monoclinic AgLaO6TeZn (P2_1, #4)
functional: DFT-HSE06
calculated direct gap Eg^dir: 3.02 eV

monoclinic La3NOS2 (C2/m, #12), C at the O position
functional: r²SCAN with HSE06 band edges
remark: further charges may be stable
no. of unpaired electrons for defect charge +4: 0.00
no. of unpaired electrons for defect charge +2: 0.00
no. of unpaired electrons for defect charge +1: 1
no. of unpaired electrons for defect charge -1: 1
no. of unpaired electrons for defect charge -2: 0.00

ScAgGa (P-6m2)
functional: DFT-PBEsol
frequency of the lowest Γ-point optical mode (negative values denote imaginary frequencies): 93.44 1/cm

CuCrS2 (R3m)
functional: HSE06, on the structure from r²SCAN+rVV10, of the electrons alone, at long wavelengths
refractive index n (HSE06): 3.039
HSE06 birefringence: 0.039

cubic Ge6Ni7Sc4 (Im-3m, #229)
functional: DFT-r2SCAN
Ge 4p electron count per atom (filled states): 3.1
band center ε_4p − EF of occupied Ge states: -3.80 eV

tetragonal Cu5In (P4/mmm, #123)
functional: DFT-r2SCAN
density of electronic states at εF: 0.30 per eV per atom

monoclinic Cu3Si2Sr (C2/m, #12)
functional: DFT-r2SCAN
interband part of Im ε(ω) at a photon energy of 0.5 eV: 58
interband part of Im ε(ω) at a photon energy of 0.75 eV: 33
interband part of Im ε(ω) at a photon energy of 1 eV: 23
interband part of Im ε(ω) at a photon energy of 1.25 eV: 20
interband part of Im ε(ω) at a photon energy of 1.5 eV: 18
interband part of Im ε(ω) at a photon energy of 2 eV: 12

monoclinic Bi2O2Se3Sr2 (C2/m, #12), vacant Bi site, in the growth that favours it most
functional: r²SCAN with HSE06 band edges
remark: further charges may be stable
formation energy at the VBM for charge state +3: 1.41 eV
formation energy at the VBM for charge state +1: 1.39 eV
formation energy at the VBM for charge state -1: 2.48 eV
formation energy at the VBM for charge state -2: 2.92 eV
formation energy at the VBM for charge state -3: 3.58 eV